{"formula": "Sb2Te3", "sg": "C2/m", "xc": "HSE06 with spin-orbit coupling", "inversion energy by HSE06 (negative if inverted) [eV]": 0.65, "band gap by HSE06 with spin-orbit coupling [eV]": 0.19, "topological band gap by HSE06 [eV]": 0.00}